1. Pd13Al2 [P-1], (221) slab: r2SCAN meta-GGA work function 5.05 eV
2. SrPd2In [P63/mmc], (10-10) slab, 7.9 Å film: HISS work function 3.19 eV
3. ZrMn4Al [F-43m], (100) slab, a half-occupied layer of Mn termination above Zr: r2SCAN meta-GGA work function 3.79 eV
4. CoNi2Be3 [P-3m1], (11-20) slab, no spin: r2SCAN meta-GGA work function 5.03 eV